Calculations on electrons in BiBaO2I (space group Cmcm) with r2SCAN with spin–orbit coupling yield an absolute Seebeck coefficient S(T = 900 K) at doping level N = 1e+18 cm⁻³ of -715 uV/K, an absolute Seebeck coefficient S(T = 900 K) at doping level N = 1e+19 cm⁻³ of -517 uV/K, an absolute Seebeck coefficient S(T = 900 K) at doping level N = 1e+20 cm⁻³ of -319 uV/K and an absolute Seebeck coefficient S(T = 900 K) at doping level N = 1e+21 cm⁻³ of -128 uV/K.
With r2SCAN+U, we obtain for ScFeSr3O6 (space group R-3c) a VB1–VB2 splitting in the spin channel of the VBM of 0.00 eV.
Calculations on BeHg3Se2Te2 (space group Pmm2) with TM yield a V/N of 28.4 Å³/atom.
Calculations on InY2CaC (space group P4/mmm) with rSCAN yield a V/N of 24.4 Å³/atom.
Calculations on HfSiO4 (space group I41/amd) with r2SCAN meta-GGA yield a ρ of 6.97 g cm⁻³, an energy relative to competing phases of -41 meV per atom and a cohesive energy (E_coh) of 7.19 eV per atom. Measurements on it find a density of 6.97 g/cm³ (zircon type (hafnon), synthetic).
Calculations on Rh substituting for Fe in K2FeC4O4 (space group Fddd) (1 in 4) with r2SCAN meta-GGA yield a calculated largest gap near E_F of 2.480 eV and a calculated electronic gap between occupied and empty levels of 0.000 eV.
With DFT (PBEsol), we obtain for V3Mn3C (space group Fd-3m) a ρ of 7.19 g cm⁻³, an energy relative to competing phases of 74 meV per atom and a density of states at the Fermi level of 1.01 per eV per atom.
Calculations on Al2Se3 (space group Cc) (+2% biaxial strain in the (001) plane, other dimensions held) with r2SCAN meta-GGA yield a static dielectric constant κ of 8.3.
With r2SCAN with spin–orbit coupling, we obtain for holes in double perovskite WCaBa2O6 (space group Fm-3m) a maximum PF/τ at 300 K of 34 ×10¹⁰ W/(m K² s), a maximum PF/τ at 600 K of 55 ×10¹⁰ W/(m K² s) and a maximum PF/τ at 900 K of 62 ×10¹⁰ W/(m K² s).
With DFT (PBEsol), we obtain for ScAlN2 (space group P3m1) a min. optical phonon freq. at Γ (imag. as negative) of 114.1 cm⁻¹, a direction-averaged lattice contribution to the thermal conductivity at 300 K of 58.37 W/mK, a κ_L perpendicular to c at 300 K of 69.36 W/mK, a c-axis lattice thermal conductivity at 300 K of 36.39 W/mK and a κ_l,avg (300 K, no isotope scattering) of 58.40 W/mK.
With r2SCAN meta-GGA, we obtain for FeK3S3 (space group P21/c) a T_ord (mean field) of 662 K, a Weiss constant θ of -684 K, a magnon band width of 26 meV, a maximum spin-wave velocity of 15 km/s and a smallest spin wave velocity of 3.8 km/s.
Calculations on Im-3m Cs(110) on I41md NbP(001), fit 3 with r2SCAN+rVV10 yield a shortest distance across the interface of 3.44 Å.
With r2SCAN meta-GGA, we obtain for Ru4MoHf5 (space group P4/mmm) a V/N of 17.1 Å³/atom.
Calculations on the (10-12) surface of Sc2Co3Si (space group P63/mmc) (no spin) with DFT (PBEsol) yield a surface energy per unit area of 2.14 J m-2.
With r2SCAN+D4, we obtain for Ti3GeC2 (space group P63/mmc) a ΔH_f of -0.98 eV per atom.
Calculations on ZrRh2Ni (space group P4/mmm) with HSE06 hybrid DFT yield an elastic Debye temperature θ_D of 439.1 K.
With r2SCAN meta-GGA, we obtain for Pt5As (space group C2/m) a reflectivity (450 nm) of 55 %, a reflectivity (550 nm) of 60 %, a reflectivity (633 nm) of 63 % and a reflectivity (650 nm) of 63 %.
Calculations on Zn2SrBaCl8 (space group I-4) with DFT-LDA (remark: doubtful: it includes the strain energy of another functional's geometry) yield a ΔH_f of -2.02 eV per atom.
With r2SCAN meta-GGA, we obtain for the (111) surface of BaB6 (space group Pm-3m) a surface energy per unit area of 1.95 J m-2.
With DFT (PBEsol), we obtain for chalcopyrite AlGaP2 a static dielectric constant κ of 11.5.
With r2SCAN meta-GGA, we obtain for Ag2YLa3 (space group Pmc21) a bandwidth of hyperbolic dispersion of 0.00 eV and an average interband dielectric loss factor ε″ over the 800–2500 nm band of 40.
With r2SCAN+rVV10, against HSE06's band edges, we obtain for the point defect N(i) in trigonal GeSb4Te7 a depth of the deepest CTL from the closest band edge of 0.23 eV.
With r2SCAN+rVV10, we obtain for Rh(111) on PdCoO2(01−12) (delafossite structure) an interfacial work of separation of 2.49 J m-2, an interfacial work of adhesion (bounded above by 2γ of the metal) of 2.49 J m-2, a Young contact angle θ_Y of 94 ° and an equilibrium interface separation d_eq of 1.92 Å.
Calculations on Li2H2Te (space group Immm) with r2SCAN shifted to the HSE06 gap yield a real part of the refractive index for E ∥ a at 589 nm of 2.35, a n (E ∥ b, λ = 589 nm) of 2.34 and an index of refraction along c at a wavelength of 589 nm of 2.24.
With r2SCAN+rVV10, we obtain for a monoclinic BiVO4(010)/rhombohedral LaAlO3(01-12) stack a shortest distance across the interface of 2.09 Å.
Calculations on AlNaPo2 (space group I4/mcm) with DFT (PBEsol) yield a V/N of 30.2 Å³/atom.
With r2SCAN+U, we obtain for VO2 (space group C2/m) a width of the fully spin-polarized energy window below the VBM of 1.80 eV and an energy separation between the spin-up and spin-down conduction band minima of 0.82 eV.
With r2SCAN meta-GGA, we obtain for V6IrPt (space group Pm-3) a real part ε_1 of the complex permittivity for 633 nm light of -8.1 and an Im(ε) at 633 nm of 41.
With r2SCAN meta-GGA, we obtain for the H(i)-Ga(Al) complex in θ-Al2O3 (space group C2/m) a complex binding energy (> 0 is attractive) for Ga(Al)[0] + H(i)[+] → (Ga(Al)–H(i))[+] of 0.04 eV and a complex binding energy (> 0 is attractive) for Ga(Al)[0] + H(i)[−] → (Ga(Al)–H(i))[−] of 0.07 eV.
With DD-RSH-CAM, we obtain for the point defect F(Te) in ZrOTe (space group P4/nmm) (remark: further charges may be stable) a (+/0) CTL above the VBM of 1.26 eV and a (+/0) CTL below the CBM of 0.04 eV.
Calculations on C9H12O8Zn (space group P-1) with r2SCAN+rVV10 yield a 11 component of the elastic stiffness tensor in Voigt notation of 26.1 GPa, a 12 component of the elastic stiffness tensor in Voigt notation of 15.9 GPa, a 13 component of the elastic stiffness tensor in Voigt notation of 18.5 GPa, a 22 component of the elastic stiffness tensor in Voigt notation of 22.9 GPa, a 23 component of the elastic stiffness tensor in Voigt notation of 24.1 GPa and a 33 component of the elastic stiffness tensor in Voigt notation of 72.8 GPa.
Calculations on C8H6Br2HgN4 (space group P21/c) with r2SCAN+rVV10 yield a Pugh's ductility index (B/G) of 2.43, a v_l of 2.60 km/s, a shear-wave speed c_s of 1.34 km/s, a Debye sound velocity v_D of 1.50 km/s, a T_D of 191 K and a minimum lattice thermal conductivity of 0.54 W/mK.